MgSn$_{4}$Se$_{5}$ (space group C2/m) / r²SCAN+rVV10 / cell volume V (20 atoms): 517.4 Å³
WCu3As4 (space group P63/mmc) / r²SCAN+rVV10 / cell volume V (Z = 4): 538.2 Å³ / volume per atom: 16.82 Å³
LaIrGaSi (space group Cmcm) / LDA / cell volume V: 311.3 Å³ / number of formula units Z: 4 / volume per atom: 19.46 Å³
Hf$_{2}$ZrNi$_{4}$Sb$_{4}$ (space group I$\bar{4}$2m) / HSE06 / cell volume V (22 atoms): 434.8 Å³